compound & space group & functional & cell volume (Z = 1) [Å³] \\
\hline
Co₃CdN & Pm3̄m, no. 221 & r2SCAN & 55.80 \\